{"compound": "MnBe₃", "space_group": "Pmmn", "method": "r2SCAN meta-GGA", "E_form [eV atom⁻¹]": -0.11}
{"compound": "La₅Ir₂Sn", "space_group": "Fmmm", "system": "neutral La vacancy (V_La) (3-fold site), 32-atom supercell", "method": "HSE06 hybrid DFT", "average DOS within approximately ±0.4 eV of the Fermi level [states/eV per atom]": 0.746}